According to r2SCAN+U, CaNiF4 (C2/c) has a T$_{CW}$ of 2.6 K.